Task: estimate the r2SCAN meta-GGA result for Fe2HfSb (Fm-3m).
Answer: absorptive part of the interband relative permittivity at 3 eV 21 and absorptive part of the interband relative permittivity at 5 eV 12

Q: What does r2SCAN+D3 give for BaZnP2O7 (P-1) (remark: of the electrons alone, at long wavelengths)?
A: The RI is 1.69 and the refractive index anisotropy (Δn) is 0.0433.

Task: estimate the rVV10 result for C14H12Ag2F6N4O4 (P-1, #2).
Answer: enthalpy of formation -0.58 eV/atom

Task: estimate the r2SCAN meta-GGA result for phenakite-type Li2BeF4.
Answer: elastic constant C15 -0.7 GPa

Q: What does r2SCAN+rVV10 give for Tl2SrPuS4 (P2/m, #10)?
A: The enthalpy of formation is -1.46 eV/atom.

Q: What does r2SCAN meta-GGA give for HfZr4Ag (P4/mmm, #123)?
A: The intraband plasma frequency is 3.79 eV, the Fermi velocity vF (rms) is 3.27 ×10⁵ m/s, the ρ0 × λ is 12.5 ×10⁻¹⁶ Ω m², the minimum plasma energy ħω_p is 2.68 eV, the maximum Drude plasma frequency is 4.24 eV and the ρλ product along the best axis is 9.84 ×10⁻¹⁶ Ω m².

Task: estimate the revTPSS result for Ca(OH)2 (P-3m1).
Answer: calculated direct band gap 4.38 eV

Task: estimate the r2SCAN meta-GGA result for CdHgSe2 (Imma).
Answer: volume per atom 23.8 A^3/atom

Task: estimate the r2SCAN meta-GGA result for Sr3Rh4Zn4 (I-43m, #217).
Answer: CIELAB lightness L* 80, colour parameter a* 3, b* 4 and C* value in CIELAB color space 5

Q: What does MACE-MPA-0 (machine-learned potential) give for Hf2Ti2C (P-3m1, #164) (remark: without LO-TO splitting)?
A: The highest optical phonon frequency at Γ is 458 cm⁻¹.

Task: estimate the r2SCAN+rVV10 result for Ba6ZnN2 (C2/m, #12).
Answer: intraband plasma frequency 0.66 eV, Fermi velocity vF (rms) 1.58 ×10⁵ m/s, ρ0 × λ 196 ×10⁻¹⁶ Ω m², minimum plasma energy ħω_p 0.38 eV, maximum Drude plasma frequency 0.77 eV and ρλ product along the best axis 145 ×10⁻¹⁶ Ω m²

Q: What does r2SCAN meta-GGA give for a disordered solid solution of Au(Al1−xGax)2 (x = 0.262) (Fm-3m, #225)?
A: The volume per atom is 18.2 A^3/atom.